HSE06 run on Sr3Ga3Ge2TaO14 (P321), +3% biaxial strain in the (0001) plane finished: average volume per atom = 14.2 Å³ per atom
r2SCAN+rVV10 run on Ba2RhBiN (P4/mmm) finished: average volume per atom = 27.6 Å³ per atom
r2SCAN+U run on SrLa₂GeO₆ (Pna2₁), non-spin-polarized finished: average volume per atom = 16.0 Å³ per atom
PET-OMat-S (machine-learned potential) run on NiZrGeAs (P4/nmm) finished: average volume per atom = 16.3 Å³ per atom